When C7H10N2O6 (P2_1, monoclinic) is calculated with r2SCAN+rVV10, the electron occupation of the 2p subshell per carbon atom is 2.4, the mean energy of the filled carbon 2p states measured from the valence band edge is -5.19 eV, the electron occupation of the 1s subshell per hydrogen atom is 0.6, the mean energy of the filled hydrogen 1s states measured from the valence band edge is -6.61 eV, the electron occupation of the 2p subshell per oxygen atom is 4.7 and the mean energy of the filled oxygen 2p states measured from the valence band edge is -3.27 eV.

We ran DFT-r2SCAN on BGa2Ir2Sr (P4/mmm, tetragonal) and found that its electron occupation of the 2p subshell per boron atom is 2.4 and its occupied B 2p band centre relative to EF is -5.50 eV.

When Au5Zn (Cmmm) is calculated with DFT-r2SCAN, the electron occupation of the 5d subshell per gold atom is 9.8, the occupied Au 5d band centre relative to EF is -4.57 eV, the electron occupation of the 3d subshell per zinc atom is 10 and the occupied Zn 3d band centre relative to EF is -7.80 eV.

When YCu2Ga3 (P6/mmm) is calculated with DFT-r2SCAN, the electron occupation of the 4d subshell per yttrium atom is 2.2, the occupied Y 4d band centre relative to EF is -2.70 eV, the electron occupation of the 3d subshell per copper atom is 9.7, the occupied Cu 3d band centre relative to EF is -4.01 eV, the electron occupation of the 4s subshell per gallium atom is 1.0 and the occupied Ga 4s band centre relative to EF is -7.56 eV.

We ran r2SCAN+rVV10 on CCrLa (P4/nmm, tetragonal) and found that its electron occupation of the 5d subshell per lanthanum atom is 2.1, its occupied La 5d band centre relative to EF is -2.15 eV, its electron occupation of the 4f subshell per lanthanum atom is 0.2, its occupied La 4f band centre relative to EF is -1.90 eV, its electron occupation of the 3d subshell per chromium atom is 5.0 and its occupied Cr 3d band centre relative to EF is -2.61 eV.

When Ca3Ga9Pd2 (Immm, orthorhombic) is calculated with DFT-r2SCAN, the electron occupation of the 4d subshell per palladium atom is 9.3, the occupied Pd 4d band centre relative to EF is -3.37 eV, the electron occupation of the 4s subshell per gallium atom is 1.1, the occupied Ga 4s band centre relative to EF is -6.68 eV, the electron occupation of the 4p subshell per gallium atom is 2.4 and the occupied Ga 4p band centre relative to EF is -3.15 eV.

When CsO19P5Ti3 (Cm, monoclinic) is calculated with DFT-r2SCAN, the electron occupation of the 5p subshell per cesium atom is 6.0, the mean energy of the filled cesium 5p states measured from the valence band edge is -5.78 eV, the electron occupation of the 3d subshell per titanium atom is 1.9, the mean energy of the filled titanium 3d states measured from the valence band edge is -3.61 eV, the electron occupation of the 3p subshell per phosphorus atom is 1.1 and the mean energy of the filled phosphorus 3p states measured from the valence band edge is -5.23 eV.

We ran r2SCAN+U+rVV10 on CaCl9Cr2K3 (P-3m1, trigonal) and found that its electron occupation of the 3p subshell per potassium atom is 6.0, its occupied K 3p band centre relative to EF is -14.64 eV, its electron occupation of the 3d subshell per chromium atom is 4.6, its occupied Cr 3d band centre relative to EF is -2.62 eV, its electron occupation of the 3p subshell per chlorine atom is 5.7 and its occupied Cl 3p band centre relative to EF is -4.38 eV.

We ran r2SCAN+rVV10 on AcCeIN2 (P2_1/m, monoclinic) and found that its electron occupation of the 5d subshell per cerium atom is 1.9, its mean energy of the filled cerium 5d states measured from the valence band edge is -2.28 eV, its electron occupation of the 4f subshell per cerium atom is 1.0, its mean energy of the filled cerium 4f states measured from the valence band edge is -0.86 eV, its electron occupation of the 6d subshell per actinium atom is 1.5 and its mean energy of the filled actinium 6d states measured from the valence band edge is -2.22 eV.

We ran r2SCAN+U on CaBiNiO5 (P21/c) and found that its electron occupation of the 2p subshell per oxygen atom is 5.0 and its mean energy of the filled oxygen 2p states measured from the valence band edge is -2.30 eV.

When C6H4Cl2CuN2 (P2_1/c, monoclinic) is calculated with r2SCAN+rVV10, the electron occupation of the 3d subshell per copper atom is 9.3, the mean energy of the filled copper 3d states measured from the valence band edge is -2.25 eV, the electron occupation of the 2p subshell per carbon atom is 2.6, the mean energy of the filled carbon 2p states measured from the valence band edge is -5.25 eV, the electron occupation of the 2p subshell per nitrogen atom is 3.5 and the mean energy of the filled nitrogen 2p states measured from the valence band edge is -4.31 eV.

When AuGa2Sr2 (C2/m, monoclinic) is calculated with DFT-r2SCAN, the electron occupation of the 5d subshell per gold atom is 9.7, the occupied Au 5d band centre relative to EF is -4.75 eV, the electron occupation of the 4s subshell per gallium atom is 1.5, the occupied Ga 4s band centre relative to EF is -6.03 eV, the electron occupation of the 4p subshell per gallium atom is 2.8 and the occupied Ga 4p band centre relative to EF is -1.78 eV.

We ran DFT-r2SCAN on NiPd3Sb4Sr2 (P-4m2, tetragonal) and found that its electron occupation of the 3d subshell per nickel atom is 9.0, its occupied Ni 3d band centre relative to EF is -1.47 eV, its electron occupation of the 4d subshell per palladium atom is 9.4, its occupied Pd 4d band centre relative to EF is -3.41 eV, its electron occupation of the 5s subshell per antimony atom is 1.7 and its occupied Sb 5s band centre relative to EF is -9.68 eV.

We ran r2SCAN+U on LiNp4O12 (P-1, triclinic) and found that its electron occupation of the 6d subshell per neptunium atom is 1.5, its mean energy of the filled neptunium 6d states measured from the valence band edge is -3.82 eV, its electron occupation of the 5f subshell per neptunium atom is 3.6, its mean energy of the filled neptunium 5f states measured from the valence band edge is -1.87 eV, its electron occupation of the 2p subshell per oxygen atom is 4.4 and its mean energy of the filled oxygen 2p states measured from the valence band edge is -2.88 eV.

When Cs2O7Tl12 (P-3, trigonal) is calculated with r2SCAN+rVV10, the electron occupation of the 2p subshell per oxygen atom is 4.9 and the mean energy of the filled oxygen 2p states measured from the valence band edge is -2.12 eV.

When La2Ni4AuSn3 (P-4m2) is calculated with DFT-r2SCAN, the electron occupation of the 5d subshell per lanthanum atom is 2.2, the occupied La 5d band centre relative to EF is -2.43 eV, the electron occupation of the 4f subshell per lanthanum atom is 0.2, the occupied La 4f band centre relative to EF is -1.68 eV, the electron occupation of the 3d subshell per nickel atom is 8.9 and the occupied Ni 3d band centre relative to EF is -1.59 eV.

When InPd4Sc2Sn (R-3m, rhombohedral) is calculated with DFT-r2SCAN, the electron occupation of the 5p subshell per indium atom is 2.5, the occupied In 5p band centre relative to EF is -3.01 eV, the electron occupation of the 5s subshell per tin atom is 1.4, the occupied Sn 5s band centre relative to EF is -8.20 eV, the electron occupation of the 5p subshell per tin atom is 3.1 and the occupied Sn 5p band centre relative to EF is -3.42 eV.

When Rb2CuAmCl6 (C2/m) is calculated with r2SCAN+rVV10, the electron occupation of the 4p subshell per rubidium atom is 6.0, the occupied Rb 4p band centre relative to EF is -11.09 eV, the electron occupation of the 3d subshell per copper atom is 9.7, the occupied Cu 3d band centre relative to EF is -1.36 eV, the electron occupation of the 6d subshell per americium atom is 1.8 and the electron occupation of the 5f subshell per americium atom is 6.5.

We ran DFT-r2SCAN on Au2LaO16S4 (C2/m, monoclinic) and found that its electron occupation of the 3p subshell per sulfur atom is 1.2, its mean energy of the filled sulfur 3p states measured from the valence band edge is -7.72 eV, its electron occupation of the 2p subshell per oxygen atom is 4.8 and its mean energy of the filled oxygen 2p states measured from the valence band edge is -4.55 eV.

We ran DFT-r2SCAN on IrKO6Pb2 (Pnnm, orthorhombic) and found that its electron occupation of the 5d subshell per iridium atom is 6.2, its occupied Ir 5d band centre relative to EF is -4.66 eV, its electron occupation of the 2p subshell per oxygen atom is 4.9 and its occupied O 2p band centre relative to EF is -3.44 eV.

We ran r2SCAN+U on cubic perovskite F3NiRb and found that its electron occupation of the 4p subshell per rubidium atom is 6.0, its mean energy of the filled rubidium 4p states measured from the valence band edge is -7.17 eV, its electron occupation of the 3d subshell per nickel atom is 8.1, its mean energy of the filled nickel 3d states measured from the valence band edge is -1.50 eV, its electron occupation of the 2p subshell per fluorine atom is 5.8 and its mean energy of the filled fluorine 2p states measured from the valence band edge is -2.15 eV.

We ran r2SCAN+rVV10 on As4GeHg2Sn (I-4, tetragonal) and found that its electron occupation of the 5d subshell per mercury atom is 9.9, its occupied Hg 5d band centre relative to EF is -7.30 eV, its electron occupation of the 5s subshell per tin atom is 1.3, its occupied Sn 5s band centre relative to EF is -8.30 eV, its electron occupation of the 5p subshell per tin atom is 2.2 and its electron occupation of the 4s subshell per germanium atom is 1.3.

We ran r2SCAN+U on Co3(BO3)2 (P21212) and found that its electron occupation of the 3d subshell per cobalt atom is 7.2, its mean energy of the filled cobalt 3d states measured from the valence band edge is -2.51 eV, its electron occupation of the 2p subshell per boron atom is 1.0, its mean energy of the filled boron 2p states measured from the valence band edge is -5.71 eV, its electron occupation of the 2p subshell per oxygen atom is 5.1 and its mean energy of the filled oxygen 2p states measured from the valence band edge is -3.96 eV.

When Sr7PoBr12 (R-3) is calculated with r2SCAN+rVV10, the electron occupation of the 6p subshell per polonium atom is 5.5, the mean energy of the filled polonium 6p states measured from the valence band edge is -0.22 eV, the electron occupation of the 4p subshell per bromine atom is 5.8 and the mean energy of the filled bromine 4p states measured from the valence band edge is -2.01 eV.

We ran r2SCAN+U on FeP4O12 (C2/c) and found that its electron occupation of the 3d subshell per iron atom is 5.6, its mean energy of the filled iron 3d states measured from the valence band edge is -5.98 eV, its electron occupation of the 3p subshell per phosphorus atom is 1.1, its mean energy of the filled phosphorus 3p states measured from the valence band edge is -5.99 eV, its electron occupation of the 2p subshell per oxygen atom is 5.0 and its mean energy of the filled oxygen 2p states measured from the valence band edge is -3.21 eV.

When LaNiP (P63/mmc) is calculated with DFT-r2SCAN, the electron occupation of the 5d subshell per lanthanum atom is 2.2, the electron occupation of the 4f subshell per lanthanum atom is 0.2, the occupied La 4f band centre relative to EF is -1.96 eV, the electron occupation of the 3d subshell per nickel atom is 8.9, the occupied Ni 3d band centre relative to EF is -1.88 eV and the electron occupation of the 3p subshell per phosphorus atom is 3.9.

When Au4Si2Y3 (C2/m, monoclinic) is calculated with DFT-r2SCAN, the electron occupation of the 4d subshell per yttrium atom is 2.1, the occupied Y 4d band centre relative to EF is -2.95 eV, the electron occupation of the 5d subshell per gold atom is 9.6, the occupied Au 5d band centre relative to EF is -5.30 eV, the electron occupation of the 3p subshell per silicon atom is 3.4 and the occupied Si 3p band centre relative to EF is -3.02 eV.

We ran r2SCAN+rVV10 on AgS2Y (R-3m, rhombohedral) and found that its electron occupation of the 4d subshell per silver atom is 9.8, its mean energy of the filled silver 4d states measured from the valence band edge is -2.96 eV, its electron occupation of the 4d subshell per yttrium atom is 1.7, its electron occupation of the 3p subshell per sulfur atom is 4.8 and its mean energy of the filled sulfur 3p states measured from the valence band edge is -2.06 eV.

We ran DFT-r2SCAN on TiP2 (I4/mcm) and found that its electron occupation of the 3d subshell per titanium atom is 2.9, its occupied Ti 3d band centre relative to EF is -2.46 eV, its electron occupation of the 3p subshell per phosphorus atom is 3.6 and its occupied P 3p band centre relative to EF is -3.72 eV.

We ran DFT-r2SCAN on CeNi5Sn (P6_3/mmc, hexagonal) and found that its electron occupation of the 5s subshell per tin atom is 1.4, its occupied Sn 5s band centre relative to EF is -8.30 eV, its electron occupation of the 5p subshell per tin atom is 2.8 and its occupied Sn 5p band centre relative to EF is -3.74 eV.

When La3Sn4Zn4 (C2/m, monoclinic) is calculated with DFT-r2SCAN, the electron occupation of the 5s subshell per tin atom is 1.5, the occupied Sn 5s band centre relative to EF is -7.85 eV, the electron occupation of the 5p subshell per tin atom is 3.3 and the occupied Sn 5p band centre relative to EF is -2.69 eV.

We ran r2SCAN+rVV10 on C14H11FN2O3 (Cc, monoclinic) and found that its electron occupation of the 2p subshell per carbon atom is 2.6, its mean energy of the filled carbon 2p states measured from the valence band edge is -5.31 eV, its electron occupation of the 1s subshell per hydrogen atom is 0.6, its mean energy of the filled hydrogen 1s states measured from the valence band edge is -5.95 eV, its electron occupation of the 2p subshell per oxygen atom is 4.4 and its mean energy of the filled oxygen 2p states measured from the valence band edge is -4.90 eV.